r2SCAN meta-GGA predicts that yttrium thorium phosphide (Y3ThP4) [#65] has a Re(ε) at 633 nm of 10 and an imaginary relative permittivity (2nk) at 633 nm of 6.7.
r2SCAN meta-GGA gives ScRhPtSn intermetallic [#216] a Re(ε) at 633 nm of 2.6 and an imaginary relative permittivity (2nk) at 633 nm of 11.